At the PET-MAD-S 1.6 (machine-learned potential) level, In3GaNSb3 (R3m) shows a cell volume per atom of 28.2 Å3/atom.